Simulation summary

When Zr₅N₂ [C2/c] is calculated with DFT-r2SCAN, the surface energy of the lowest termination of the easiest face at the N-rich limit is 1.76 J/m² and the work function of the lowest termination of the easiest face at the N-rich limit is 3.65 eV.